Calculated properties

Within r²SCAN, La₂BiSb₂ (Immm) is found to have a volume of the unit cell (Z = 2) of 322.1 Å³ and a volume per atom of 32.21 Å³.

Within GGA-PBEsol, MnNiGa (P63/mmc) is found to have a volume of the conventional unit cell of 72.85 Å³ and a number of atoms in the cell of 6.